DFT results

Within r2SCAN, Co5Fe (space group P-62m) is found to have a unit cell volume (Z = 1) of 65.01 Å³ and a volume per atom of 10.84 Å³. B2Ca2MgNi7 (space group R3m) was studied in r2SCAN, where its conventional cell volume (hexagonal axes) equals 456.1 Å³ and its number of formula units Z equals 3. Ga3Mg2Zn (space group Fmmm) was studied in r2SCAN, where its cell volume (Z = 8) equals 860.2 Å³. Within PBEsol, rhombohedral LaGaO3 (space group R-3c) is found to have a unit cell volume (hexagonal axes) of 351.1 Å³ and a number of atoms in the cell of 30. Within rev-vdW-DF2, GeLiP (space group R-3m) is found to have a conventional cell volume (hexagonal axes) of 314.5 Å³, a number of atoms in the cell of 18 and a volume per atom of 17.47 Å³. La2O5Re (space group I4/m) was studied in r2SCAN, where its conventional cell volume equals 482.6 Å³ and its number of atoms in the cell equals 32. Within WC, BeO (space group I4/m) is found to have a unit cell volume of 130.5 Å³ and a number of formula units Z of 8. Al2AsBi (space group P3m1) was studied in LDA, where its cell volume equals 105.4 Å³ and its number of atoms in the cell equals 4.